Calculated properties

r2SCAN+rVV10 run on CdSrFr₄Po₄ (space group I222, #23) finished: volume = 52.3 Å3/atom
r2SCAN meta-GGA run on SnPdY₂ (space group P2₁/m, #11) finished: elastic stiffness C46 = -1.3 GPa
TASK run on NbTeSeI₂ (space group C2/m, #12) finished: average electron effective mass = 0.81 m_e
rev-vdW-DF2 run on SnSi3As4S4 (space group P1) finished: volume = 24.1 Å3/atom
r2SCAN+rVV10 run on Ba2MnTeSe2 (space group Pnma) finished: rms vibrational amplitude of barium along a single axis at T = 298 K = 0.108 Å, rms vibrational amplitude of manganese along a single axis at T = 298 K = 0.109 Å, rms vibrational amplitude of tellurium along a single axis at T = 298 K = 0.107 Å, rms vibrational amplitude of selenium along a single axis at T = 298 K = 0.109 Å
r2SCAN+U+rVV10 and HSE06 run on K₃MoCl₆ (potassium hexachloromolybdate(III)) (space group P2₁/c, #14) finished: highest infrared-active longitudinal optical mode frequency = 332 cm-1
r2SCAN meta-GGA run on Ca₃Si₂P₄ (space group P2₁/c, #14) finished: hole Fröhlich parameter αh = 0.822, Eb (hole polaron) = 32 meV, hole-polaron mass m_pol = 0.88 m_e, effective LO phonon energy ħω_LO = 39 meV
r2SCAN meta-GGA run on V₂Ca₂BaO₈ (space group R-3, #148), at 600 K finished: median mean free path of heat-carrying phonons = 1.9 nm, median group velocity of heat-carrying phonons = 2.4 km/s, thermal-conductivity-weighted median phonon lifetime = 0.95 ps
r2SCAN meta-GGA run on Sc₂EuO₄ (space group Fd-3m, #227) finished: electron density-of-states effective mass = 1.3 m_e, conduction-band effective DOS at 300 K = 3.7e+19 cm⁻³, E(next same-spin CB) − E(lowest CB) = 0.00 eV, effective mass of holes = 32 m_e, effective hole mass for density of states calculations = 42 m_e, 300 K effective density of valence-band states NV = 6.9e+21 cm⁻³
PET-OMat-S (machine-learned potential) run on ZnAu₂SiS₂Te₂ (space group C2, #5) (remark: without LO-TO splitting) finished: highest phonon wavenumber at q = 0 (without LO–TO splitting) = 508 cm-1
r2SCAN+rVV10 run on LaAsTe (space group Pnma), neutral As vacancy, As-rich finished: formation energy of the unrelaxed defect = 1.87 eV, total moment difference (final − initial) = 0.9 Bohr magnetons
DFT (PBEsol) run on RuTa₂ (space group P4/mmm, #123) finished: volume = 16.2 Å3/atom